* AgCuSi in F-43m: PBEsol unit cell volume (Z = 4) 187.9 Å³
* Zr3Rh2PtSn3 in Imm2: r2SCAN unit cell volume 384.3 Å³, number of atoms in the cell 18
* NaCoIO6 in P312: r2SCAN unit cell volume 110.1 Å³, number of formula units Z 1, volume per atom 12.23 Å³
* NbSi5CGe5 in P3m1: GFN1-xTB (tight binding) (remark: doubtful: it relaxed to a cell whose proportions differ from the given one's by over 8%) unit cell volume (Z = 1) 244.8 Å³
* Li2SrCaMg2Si2N6 in C2: MACE-MPA-0+D3(BJ) (machine-learned potential) unit cell volume 329.4 Å³, number of atoms in the cell 28
* SrWO4 in P2/c: PET-OMat-S+D3(BJ) (machine-learned potential) unit cell volume (Z = 2) 172.2 Å³
* AlB2-type MgB2 in P6/mmm: PBEsol unit cell volume 28.45 Å³, number of formula units Z 1
* Mg3P2O8 in Cmce: PBEsol unit cell volume (52 atoms) 513.1 Å³
* Hf6Ge in I4/mmm: r2SCAN unit cell volume (14 atoms) 311.6 Å³, volume per atom 22.26 Å³
* SrSn2Si2 in P-3m1: PBEsol unit cell volume (5 atoms) 129.9 Å³
* cubic InN: r2SCAN unit cell volume 125.0 Å³, number of atoms in the cell 8
* YMgFe2O6 in P1: r2SCAN+U unit cell volume (20 atoms) 211.0 Å³, volume per atom 10.55 Å³
* zircon-type ScPO4 in I41/amd: PBEsol unit cell volume (Z = 4) 251.0 Å³
* Ti3TaCo4 in P4/mmm: optPBE-vdW unit cell volume 106.9 Å³, number of atoms in the cell 8
* NaLaTi2O6 in P4mm: r2SCAN unit cell volume 117.4 Å³, number of atoms in the cell 10
* Y5Si3 in P63/mcm: r2SCAN unit cell volume (Z = 2) 396.2 Å³, volume per atom 24.76 Å³
* HgTl2Cl2 in I4/mmm: r2SCAN unit cell volume (Z = 2) 362.9 Å³, volume per atom 36.29 Å³
* AuNiSb2 in P-3m1: PBEsol unit cell volume (4 atoms) 79.66 Å³, volume per atom 19.92 Å³
* wurtzite AlN: PBE unit cell volume (Z = 2) 42.24 Å³
* SrLaF5 in P4/mmm: r2SCAN unit cell volume (7 atoms) 100.4 Å³
* InAl2GaAs3Sb in Cm: PET-OMAD-S (machine-learned potential) unit cell volume 409.5 Å³, number of formula units Z 2
* BaSrBiSbO6 in R3: HSE06 unit cell volume (hexagonal axes, Z = 3) 456.3 Å³
* Li3As in P6/mmm: SevenNet-0 (machine-learned potential) unit cell volume 87.26 Å³, number of formula units Z 1, volume per atom 21.81 Å³
* LaMg2Cu2Ge2 in R-3m: r2SCAN unit cell volume (hexagonal axes, Z = 3) 397.1 Å³